Calculated properties

Task: estimate the r2SCAN result for BaSbO₂Cl (Cmcm).
Answer: net magnetic moment 0.00 μB per formula unit

Q: What does optB88-vdW give for TiVO4 (Pc)?
A: The magnetic moment per formula unit is 1.00 μB.

Task: estimate the r2SCAN result for Ti₄Pt₃Be₅ (Amm2).
Answer: net magnetic moment 0.00 μB per formula unit

Q: What does r2SCAN give for La₂Y (Pnma)?
A: The net magnetic moment is 0.00 μB/formula unit.

Q: What does r2SCAN give for Pb3CrO6 (Cmc21)?
A: The magnetic moment per formula unit is 0.00 μB.

Task: estimate the PBEsol result for CoNi₄Cu₅ (C2/m).
Answer: total spin moment 3.19 μB/formula unit

Q: What does r2SCAN+rVV10 give for CsTaI6 (R-3m)?
A: The magnetic moment per formula unit is 0.00 μB.

Q: What does r2SCAN give for Sr2Cr3MnO8 (P21) (remark: another spin order may be lower)?
A: The magnetic moment is 13.01 μB/formula unit.

Task: estimate the WC result for La3TiO6 (P-62m) (remark: another spin order may be lower).
Answer: magnetic moment 0.75 μB per formula unit

Task: estimate the r2SCAN result for nickel(II) metaphosphate (P1̄) (remark: another spin order may be lower).
Answer: magnetic moment 2.00 μB/formula unit

Q: What does r2SCAN+U give for FePdF4 (C2/m)?
A: The magnetic moment is 0.00 μB/formula unit.

Task: estimate the r2SCAN result for K2NaUBr6 (Fm-3m) (remark: another spin order may be lower).
Answer: magnetic moment 3.0 μB per formula unit

Task: estimate the r2SCAN result for Ba₂BiAlTe₃Se₂ (P2₁/c).
Answer: magnetic moment 0.00 μB/formula unit

Task: estimate the r2SCAN+rVV10 result for MgMnI₄ (R3̄m).
Answer: magnetic moment 0.00 μB/formula unit

Task: estimate the r2SCAN result for CuNbO₃ (R3̄).
Answer: magnetic moment per formula unit 0.00 μB

Task: estimate the r2SCAN+U result for MnFe₂F₈ (Cmmm).
Answer: total spin moment 0.00 μB/formula unit

Task: estimate the r2SCAN+U+rVV10 result for Co₂B₆O₉ClF₂(NO₃) (R3̄) (remark: the magnetic order is undecided).
Answer: net magnetic moment 6.0 μB/formula unit

Task: estimate the r2SCAN result for TiV₂GeSi (I4/mmm).
Answer: magnetic moment 0.00 μB per formula unit

Q: What does HSE06 give for Nd₂Ta₂O₇Cl₂ (C2/m) (remark: 4f moments left out)?
A: The magnetic moment is 0.00 μB per formula unit.

Task: estimate the r2SCAN result for V6RhSi (Pm-3).
Answer: magnetic moment 0.00 μB/formula unit

Q: What does r2SCAN give for NbFe₃ (Fm3̄m)?
A: The net magnetic moment is 5.91 μB per formula unit.

Task: estimate the r2SCAN result for PtGe3O8 (P2).
Answer: magnetic moment per formula unit 0.00 μB

Q: What does r2SCAN give for HfZr₂N₄ (I4̄2d)?
A: The total moment μ_tot is 0.00 μB per formula unit.

Task: estimate the r2SCAN result for Sm₂(CN₂)₃ (R3̄c) (remark: 4f moments left out).
Answer: magnetic moment 0.00 μB per formula unit